Ba1 Hf1 O6 Pb1 Sr1 [F-43m] was studied in r²SCAN, where its cell volume V (Z = 4) equals 592.2 Å³.
Ta4Ru5Al [P4/mmm] was studied in PBEsol, where its cell volume V equals 150.6 Å³ and its number of atoms in the cell equals 10.
YIn3N4 [Pm-3m] was studied in PBE, where its cell volume V (8 atoms) equals 108.6 Å³ and its volume per atom equals 13.57 Å³.
Within rMS-RPBEl, scandium indium aluminum nitride (Sc2InAlN4) [Cmmm] is found to have a cell volume V of 179.7 Å³ and a number of formula units Z of 2.
intermetallic Ba5Sr4Ca4 [I4/m] was studied in r²SCAN+rVV10, where its cell volume V equals 1428 Å³ and its number of formula units Z equals 2.
Within r²SCAN+rVV10, Cd1 Hg2 In3 Sb3 Te3 [Cm] is found to have a cell volume V (24 atoms) of 833.2 Å³.
Within BEEF-vdW, Hf4Sn2Bi5Sb [Fmm2] is found to have a cell volume V (48 atoms) of 1263 Å³.
Within HISS, BaScSiF [P4/nmm] is found to have a cell volume V of 200.7 Å³ and a number of formula units Z of 2.